Calculated properties

Compound; Symmetry; System; Functional; Remark; Result; measured
C₁₅H₁₃ClN₂O₂S; P1̄; V(H) defect, site 2i at 0.37 0.48 0.38; r2SCAN+rVV10 with HSE06 band edges; further charges may be stable; "(0/-1) charge transition level above the VBM 1.11 eV; (0/-1) charge transition level below the CBM 1.96 eV"; -
Rb3TiCl6; P-1; -; r2SCAN+U+rVV10; -; electron band mass 9.00 m_0; -
Sr2CuO2F2; I4/mmm; -; r2SCAN+U; -; "energy above hull (E_hull) 47 meV/atom; theoretical density 5.17 g/cc"; -
KCdMnBr5; C2/c; -; HSE06; -; maximum absolute local magnetic moment on Mn (atomic-sphere integration) 4.42 μB; -
AlGa₃Ru₄; Pmmm; -; r2SCAN; -; "absorption cross section per unit volume of a small sphere in water from 400 to 700 nm 23 μm²/μm³; absorption cross section per unit volume of a small sphere in water from 700 to 1350 nm 5.1 μm²/μm³"; -
In0.3125Al0.125Ga0.5625As/InP on InP(001); -; -; HSE06 + SOC; -; "barrier height for electrons going from In₀.₃₁₂₅Al₀.₁₂₅Ga₀.₅₆₂₅As to InP 0.123 eV; barrier height for holes going from In₀.₃₁₂₅Al₀.₁₂₅Ga₀.₅₆₂₅As to InP 0.447 eV; theoretical energy gap of In₀.₃₁₂₅Al₀.₁₂₅Ga₀.₅₆₂₅As 0.814 eV; theoretical energy gap of InP 1.38 eV"; -
Pd₄Si₃Sm₄; C2/c; -; HSE06; 4f levels left out; theoretical band gap Eg 0.00 eV; -
Be₂S₄SeZn₃; I4̄m2; +3.6% shear strain between [100] and [001]; r2SCAN0; -; theoretical minimum direct band gap 4.847 eV; -
trigonal MgAl₂C₂(0001) on a zinc-blende ZnTe(110) substrate; -; -; r2SCAN+rVV10; -; "ideal work of separation (W_sep) 0.55 J m⁻²; smallest cross-interface atomic separation 2.12 Å; interface dipole barrier -0.87 eV"; -
Ca₃O₄Zn; Pmn2₁; -; r2SCAN; -; "ε∞ 3.37; ionic dielectric constant ε_ion 6.47; index of refraction 1.83; optical anisotropy Δn 0.021; sub-bandgap reflectance 0.087; electronic polarizability 12.7 Å³ per formula unit"; -
BiLaSe₃; Cmcm; -; r2SCAN+rVV10; -; electron band mass 0.67 m_0; -
Sm2Si2O7; P-1; -; r2SCAN; 4f levels left out; "energy above hull (E_hull) 0.0 meV/atom; theoretical density 5.24 g/cc"; density 5.1 g/cm³ (type F (triclinic), powder, 293 K, pycnometer)
amorphous La₂₇Al₁₂.₉Ba₄.₄O₃₈.₄N₁₇.₃; -; -; r2SCAN+rVV10; a learned potential made the glass; mass per unit volume 5.56 g/cc; -
Br₂F₄GeRb₂; I4/mmm; -; PET-MAD-S 1.6+D3(BJ) (machine-learned potential); -; min. optical phonon freq. at Γ (imag. as negative) 16.31 cm-1; -
CoCuNi₂; Pmmm; -; r2SCAN; -; E_f 0.04 eV atom⁻¹; -
LaRhZn11; C2/m; -; r2SCAN; -; average volume per atom 15.7 Å3/atom; -
C₂CaNi; Amm2; -; r2SCAN; -; "orbital-resolved DOS at EF for Ca 3d (eV⁻¹ per Ca atom) 0.053; orbital-resolved DOS at EF for Ni 3d (eV⁻¹ per Ni atom) 0.16; orbital-resolved DOS at EF for C 2p (eV⁻¹ per C atom) 0.047"; -
strontium disilicide; P3̄m1; -; HISS; doubtful: it includes the strain energy of another functional's geometry; ΔE (vs. I41/amd phase) -54.44 meV/atom; -
Sr2Ir5Ge4; Fmmm; -; r2SCAN; -; "electric field gradient (EFG) Vzz at strontium nuclei 3.98 ×10²¹ V/m²; ηQ(Sr) 0.92; unsigned quadrupole coupling constant (QCC) of Sr 29.3 MHz; highest ν_NQR(Sr) 4.54 MHz; electric field gradient (EFG) Vzz at germanium nuclei -9.49 ×10²¹ V/m²; ηQ(Ge) 0.90"; -
Ba₃BiTe; P2₁/m; -; r2SCAN+rVV10; -; "stiffness coefficient c44 4.1 GPa; stiffness coefficient c55 7.8 GPa; stiffness coefficient c66 23.6 GPa; stiffness coefficient c15 1.8 GPa; stiffness coefficient c25 -1.0 GPa; stiffness coefficient c35 1.9 GPa"; -
rock salt gallium nitride; -; -; PBEsol; doubtful: two programs disagree under PBEsol; "Tr(κL)/3 at 300 K 9.006 W/(m·K); isotopically pure lattice thermal conductivity κ_pure at 300 K, averaged over x, y and z 9.053 W/(m·K)"; GaN (P63mc): thermal conductivity 2 W/(cm K) (300 K)
NpSi; Cmcm; -; r2SCAN; -; net magnetization 0.00 μB per atom; -
Im-3m Na(100) on Fm-3m Al(100); -; -; r2SCAN+rVV10; -; "ideal work of separation (W_sep) 0.918 J m⁻²; smallest cross-interface atomic separation 3.05 Å; ΔΦ (Na relative to Al) -1.70 eV"; -
Bi₂O₅Sr₂; P2₁/m; negative charge carriers (e⁻); r2SCAN + SOC; -; "absolute Seebeck coefficient S(T = 900 K) at doping level N = 1e+18 cm⁻³ -722 μV K⁻¹; absolute Seebeck coefficient S(T = 900 K) at doping level N = 1e+19 cm⁻³ -523 μV K⁻¹; absolute Seebeck coefficient S(T = 900 K) at doping level N = 1e+20 cm⁻³ -326 μV K⁻¹; absolute Seebeck coefficient S(T = 900 K) at doping level N = 1e+21 cm⁻³ -134 μV K⁻¹"; -